Calculated properties

Q: What does r2SCAN with HSE06 band edges give for Mo5Si3 on Ge(111)?
A: The n-type barrier height is 0.661 eV and the p-type barrier height is -0.00831 eV.

Task: estimate the r2SCAN+rVV10 with HSE06 band edges result for Ag(111) on Al-ended LiAlO2(101) (γ-LiAlO2 structure).
Answer: n-type barrier height 3.29 eV